Fr2NaMoF6 (Fm-3m)
functional: r2SCAN+U
mean electron mass: 0.40 electron masses

Pb2CdO2Cl2 (C2/m)
functional: optB88-vdW
mean electron mass: 0.49 electron masses